First-principles data

Within DFT-r2SCAN, melt-quenched amorphous TiTaLaBaOx (Ti:Ta:La:Ba = 36:32:18:14) (remark: a learned potential made the glass) is found to have a static dielectric constant of 20.4.

Within DFT-r2SCAN, amorphous Ge28Sb19Se27Te26 (remark: a learned potential made the glass) is found to have a static dielectric constant of 28.842.

melt-quenched amorphous As–Se–S (6 at.% As, 68 at.% Se and 26 at.% S) was studied in DFT-r2SCAN (remark: a learned potential made the glass), where its static dielectric constant equals 7.055.

melt-quenched amorphous TiLaZrWOx (Ti:La:Zr:W = 31:28:24:17) was studied in DFT-r2SCAN (remark: a learned potential made the glass), where its static dielectric constant equals 22.168.

Within DFT-r2SCAN, amorphous Si17Ge16Te67 (remark: a learned potential made the glass) is found to have a static dielectric constant of 16.0.

amorphous Nb30Ti27Ta26La17 oxide was studied in DFT-r2SCAN (remark: a learned potential made the glass), where its static dielectric constant equals 24.467.

melt-quenched amorphous SnInAlOx (Sn:In:Al = 47:32:21) was studied in DFT-r2SCAN (remark: a learned potential made the glass), where its static dielectric constant equals 13.336.

melt-quenched amorphous GeTiAlSiOx (Ge:Ti:Al:Si = 37:28:24:11) was studied in DFT-r2SCAN (remark: a learned potential made the glass), where its static dielectric constant equals 9.850.

Within r2SCAN+rVV10, amorphous Ge7S55Te38 (remark: a learned potential made the glass) is found to have a static dielectric constant of 19.0.

Within DFT-r2SCAN, melt-quenched amorphous Ga–Ge–Se (9 at.% Ga, 36 at.% Ge and 55 at.% Se) (remark: a learned potential made the glass) is found to have a static dielectric constant of 17.4.

Within DFT-r2SCAN, melt-quenched amorphous Ge–Te–Se (15 at.% Ge, 18 at.% Te and 67 at.% Se) (remark: a learned potential made the glass) is found to have a static dielectric constant of 11.913.

Within DFT-r2SCAN, melt-quenched amorphous YTiAlOx (Y:Ti:Al = 50:26:24) (remark: a learned potential made the glass) is found to have a static dielectric constant of 18.400.

amorphous Hf45Ba22Ti20Zr13 oxide was studied in DFT-r2SCAN (remark: a learned potential made the glass), where its static dielectric constant equals 19.8.

Within DFT-r2SCAN, melt-quenched amorphous aluminum phosphorus oxide (P/(Al+P) = 0.23) (remark: a learned potential made the glass) is found to have a static dielectric constant of 6.86.

Within DFT-r2SCAN, amorphous Si58Y37Al5 oxynitride with 15% N (remark: a learned potential made the glass) is found to have a static dielectric constant of 9.53.

Within DFT-r2SCAN, melt-quenched amorphous Zr-Al-Si-Hf-O-N (cation ratio Zr:Al:Si:Hf = 52:24:19:5, N/(N+O) = 0.36) (remark: a learned potential made the glass) is found to have a static dielectric constant of 18.253.

amorphous Si44Ti30Nb26 oxide was studied in DFT-r2SCAN (remark: a learned potential made the glass), where its static dielectric constant equals 11.0.

Within DFT-r2SCAN, melt-quenched amorphous Ge–Se (35 at.% Ge and 65 at.% Se) (remark: a learned potential made the glass) is found to have a static dielectric constant of 8.970.